Calculated properties

r2SCAN meta-GGA run on tetragonal LaLi₂NpO₂Se₂ (P4mm) finished: largest magnetic moment from the spin density integrated over an atomic sphere = 3.32 Bohr magnetons
r2SCAN meta-GGA run on Ti3WMn2 (P4/mmm) finished: largest magnetic moment from the spin density integrated over an atomic sphere = 3.18 Bohr magnetons